Computed values

compound	symmetry	functional	result
LaCoAl4	Pmma	r2SCAN	EFG Vzz (La) 6.80 ×10²¹ V/m²; EFG asymmetry (La) 0.59; magnitude of the La quadrupole coupling constant 33.9 MHz; position of the highest-frequency peak in the lanthanum NQR spectrum 6.99 MHz; EFG Vzz (Co) -1.69 ×10²¹ V/m²; EFG asymmetry (Co) 0.21
La₆TcCl₁₀	No. 1	r2SCAN+rVV10	EFG Vzz (Tc) -30.4 ×10²¹ V/m²; EFG asymmetry (Tc) 0.56; magnitude of the Tc quadrupole coupling constant 94.8 MHz; position of the highest-frequency peak in the technetium NQR spectrum 15.4 MHz